DFT results

Ba3P2Se8 (P21/c), bromine incorporated on the selenium sublattice (BrSe), site 4e at 0.12 0.55 0.15 by r²SCAN+rVV10 with HSE06 band edges => no. of unpaired electrons for defect charge +1 0.00, no. of unpaired electrons for defect charge 0 1, no. of unpaired electrons for defect charge -1 0.00
LaTmS3 (Pnma) by r2SCAN (remark: 4f levels left out) => formation energy relative to the convex hull 0.0 meV atom⁻¹, density 5.72 g/cm^3
LiTaF6 (R-3) by r2SCAN => bulk modulus K 13 GPa
amorphous B30C60H10 (at.%, mass density 1.807 g cm⁻³) by r²SCAN+rVV10 (remark: a learned potential made the glass; this method failed its lab check; its conductivities tend to be low) => Allen–Feldman thermal conductivity κ_AF at T = 600 K 1.94 W/(m K)
Sr2MgP2 (Cmc21) by r²SCAN+rVV10 => upper limit of the energy barrier to polarisation reversal 104 meV atom⁻¹, polar well depth ΔE per atom (upper bound) 104 meV atom⁻¹, intrinsic coercive field E_c (upper bound) 99.0 MV/cm, energy difference ΔE (non-polar reference minus polar structure) 104 meV atom⁻¹
ZrMg2B4O10 (Pc) by derived from r²SCAN and from diffusion Monte Carlo on cohesion (with LDA's fixed nodes) => DMC atomization energy per unit volume 0.775 eV/Å³
zirconium niobium carbide (ZrNbC2) (R-3m) by r2SCAN => plasma energy ħω_p along a 5.6 eV, plasma energy along the c axis 6.0 eV
CrSe2O6 (P21/c) by r²SCAN+U => magnetization 0.18 T
cerium hafnium oxide (CeHf3O8) (P-1) by HSE06 => calculated min. direct gap 3.98 eV, calculated electronic band gap E_g with SOC included 3.85 eV
magnesium titanium oxide (MgTi3O6), (11-20) slab, about 8 Å thick (on the ordered crystal's own axes), with C for the outermost O by HSE06 => calculated E_g (direct) 1.085 eV
molybdenum oxide (Mo8O21) (C2) by HSE06 => calculated min. direct gap 0.99 eV, density 4.23 g/cm^3
MoCoNi2 (Cmcm), (001) surface, 6.2 Å film by r²SCAN+rVV10 => workfunction 5.2 eV